{"formula": "hexagonal YCo3Al2", "sg": "P6/mmm", "xc": "r²SCAN", "E_above_hull [meV atom⁻¹]": 89, "atomisation energy per atom [eV atom⁻¹]": 4.56, "total density of states (TDOS) at E_F [per eV per atom]": 0.67, "γ_band [mJ/(mol K²)]": 9.54, "ρ [g/cm^3]": 6.00}
{"formula": "triclinic La(SeO3)F", "sg": "P-1", "xc": "r²SCAN", "heat capacity at 50 K and constant volume [J/(mol K)]": 37.8, "heat capacity at 100 K and constant volume [J/(mol K)]": 70.8, "heat capacity at 200 K and constant volume [J/(mol K)]": 104.4, "heat capacity at 298 K and constant volume [J/(mol K)]": 121.2, "heat capacity at 600 K and constant volume [J/(mol K)]": 140.4, "heat capacity at 1000 K and constant volume [J/(mol K)]": 145.8}
{"formula": "monoclinic Rh3Sb2Te2", "sg": "P21/c", "xc": "r²SCAN", "E_above_hull [meV atom⁻¹]": 79, "atomisation energy per atom [eV atom⁻¹]": 4.13, "total density of states (TDOS) at E_F [per eV per atom]": 0.41, "γ_band [mJ/(mol K²)]": 6.72, "ρ [g/cm^3]": 8.83, "formation energy per atom including spin-orbit coupling [eV atom⁻¹]": -0.415}
{"formula": "monoclinic Rh4Co", "sg": "C2/m", "case": "(001)-oriented surface, slab thickness = 5.6 Å", "xc": "PBEsol+DMFT", "electronic specific heat coefficient C_el/T [mJ/(mol K²)]": 50.20}
{"formula": "Fe4TiSi3", "sg": "P4/mmm", "xc": "PBEsol+DMFT", "electronic specific heat coefficient C_el/T [mJ/(mol K²)]": 3.568}
{"formula": "Zr3PdZn2", "sg": "P4/mmm", "xc": "r²SCAN", "E_above_hull [meV atom⁻¹]": 44, "atomisation energy per atom [eV atom⁻¹]": 4.42, "total density of states (TDOS) at E_F [per eV per atom]": 0.64, "γ_band [mJ/(mol K²)]": 9.06, "ρ [g/cm^3]": 7.67}
{"formula": "BaRh3Pb2", "sg": "P6/mmm", "xc": "PBEsol+DMFT", "electronic specific heat coefficient C_el/T [mJ/(mol K²)]": 6.354}
{"formula": "Sc5Re24", "sg": "I-43m", "xc": "r²SCAN", "E_above_hull [meV atom⁻¹]": 0.0, "atomisation energy per atom [eV atom⁻¹]": 7.19, "total density of states (TDOS) at E_F [per eV per atom]": 0.46, "γ_band [mJ/(mol K²)]": 31.0, "ρ [g/cm^3]": 17.11, "formation energy per atom including spin-orbit coupling [eV atom⁻¹]": -0.246}
{"formula": "orthorhombic C5H4CuN3O", "sg": "Pnma", "xc": "r2SCAN+rVV10", "50 K vibrational entropy [J/(mol K)]": 25, "100 K vibrational entropy [J/(mol K)]": 67, "200 K vibrational entropy [J/(mol K)]": 137, "298 K vibrational entropy [J/(mol K)]": 192, "600 K vibrational entropy [J/(mol K)]": 329, "1000 K vibrational entropy [J/(mol K)]": 463}
{"formula": "tetragonal Nb2S", "sg": "P4/nmm", "xc": "r2SCAN+rVV10", "E_above_hull [meV atom⁻¹]": 33, "atomisation energy per atom [eV atom⁻¹]": 6.33, "total density of states (TDOS) at E_F [per eV per atom]": 0.68, "γ_band [mJ/(mol K²)]": 4.80, "ρ [g/cm^3]": 7.03}
{"formula": "monoclinic Cu2SiS3", "sg": "Cc", "xc": "r²SCAN", "50 K vibrational entropy [J/(mol K)]": 17.4, "100 K vibrational entropy [J/(mol K)]": 53.4, "200 K vibrational entropy [J/(mol K)]": 118.2, "298 K vibrational entropy [J/(mol K)]": 166.8, "600 K vibrational entropy [J/(mol K)]": 264.0, "1000 K vibrational entropy [J/(mol K)]": 338.4}
{"formula": "non-crystalline Si-Ba-La-O-N (cation ratio Si:Ba:La = 70:20:10, N/(N+O) = 0.16)", "xc": "r2SCAN+rVV10", "remark": "a learned potential made the glass", "vibrational entropy at 300 K [k_B per atom]": 2.12, "zero-point vibrational energy (ZPVE) [meV atom⁻¹]": 90.4}
{"formula": "monoclinic Ti3S4Te2", "sg": "C2/m", "xc": "PBEsol+DMFT", "electronic specific heat coefficient C_el/T [mJ/(mol K²)]": 6.741}
{"formula": "tetragonal Ni5AlSe2", "sg": "I4/mmm", "case": "(001) plane strained biaxially by +0.75%", "xc": "PBEsol+DMFT", "electronic specific heat coefficient C_el/T [mJ/(mol K²)]": 14.288}
{"formula": "tetragonal NiAl4", "sg": "I4/mmm", "xc": "PBEsol+DMFT", "electronic specific heat coefficient C_el/T [mJ/(mol K²)]": 4.040}
{"formula": "trigonal HfW3Fe8", "sg": "P3m1", "xc": "r²SCAN", "E_above_hull [meV atom⁻¹]": 136, "atomisation energy per atom [eV atom⁻¹]": 5.56, "total density of states (TDOS) at E_F [per eV per atom]": 0.85, "γ_band [mJ/(mol K²)]": 24.1, "ρ [g/cm^3]": 12.25, "formation energy per atom including spin-orbit coupling [eV atom⁻¹]": 0.073}
{"formula": "cubic Mg2Ni6BC", "sg": "Fm-3m", "xc": "r²SCAN", "E_above_hull [meV atom⁻¹]": 70, "atomisation energy per atom [eV atom⁻¹]": 4.68, "total density of states (TDOS) at E_F [per eV per atom]": 0.81, "γ_band [mJ/(mol K²)]": 19.0, "ρ [g/cm^3]": 6.38}
{"formula": "rhombohedral RhPdO2", "sg": "R-3m", "xc": "PBEsol+DMFT", "electronic specific heat coefficient C_el/T [mJ/(mol K²)]": 1.816}
{"formula": "non-crystalline indium magnesium oxide (Mg/(In+Mg) = 0.19)", "xc": "r2SCAN+rVV10", "remark": "a learned potential made the glass", "vibrational entropy at 300 K [k_B per atom]": 2.60, "zero-point vibrational energy (ZPVE) [meV atom⁻¹]": 61.3}
{"formula": "HfTi2Te4", "sg": "C2/m", "xc": "r2SCAN+rVV10", "E_above_hull [meV atom⁻¹]": 27, "atomisation energy per atom [eV atom⁻¹]": 4.66, "total density of states (TDOS) at E_F [per eV per atom]": 0.40, "γ_band [mJ/(mol K²)]": 6.58, "ρ [g/cm^3]": 7.31, "formation energy per atom including spin-orbit coupling [eV atom⁻¹]": -0.860}
{"formula": "tetragonal FeSn4", "sg": "P4/mcc", "case": "(001) plane strained biaxially by +0.5%", "xc": "PBEsol+DMFT", "remark": "doubtful: the k-mesh, or the interpolation on it, may be too coarse", "electronic specific heat coefficient C_el/T [mJ/(mol K²)]": 6.810}
{"formula": "rhombohedral Nb3AsP6O24", "sg": "R3", "xc": "r²SCAN", "heat capacity at 50 K and constant volume [J/(mol K)]": 95, "heat capacity at 100 K and constant volume [J/(mol K)]": 228, "heat capacity at 200 K and constant volume [J/(mol K)]": 425, "heat capacity at 298 K and constant volume [J/(mol K)]": 551, "heat capacity at 600 K and constant volume [J/(mol K)]": 731, "heat capacity at 1000 K and constant volume [J/(mol K)]": 799}
{"formula": "cubic Pr3Au3Bi4", "sg": "I-43d", "xc": "r2SCAN+rVV10", "50 K vibrational entropy [J/(mol K)]": 95, "100 K vibrational entropy [J/(mol K)]": 224, "200 K vibrational entropy [J/(mol K)]": 384, "298 K vibrational entropy [J/(mol K)]": 481, "600 K vibrational entropy [J/(mol K)]": 654, "1000 K vibrational entropy [J/(mol K)]": 781}
{"formula": "tetragonal WCrB2", "sg": "I-4m2", "xc": "r²SCAN", "E_above_hull [meV atom⁻¹]": 0.0, "atomisation energy per atom [eV atom⁻¹]": 6.36, "total density of states (TDOS) at E_F [per eV per atom]": 0.27, "γ_band [mJ/(mol K²)]": 2.56, "ρ [g/cm^3]": 11.25, "formation energy per atom including spin-orbit coupling [eV atom⁻¹]": -0.395}